{"compound": "CoMgO3", "space_group": "#2", "method": "r²SCAN+U and HSE06", "highest polar longitudinal frequency [cm-1]": 733}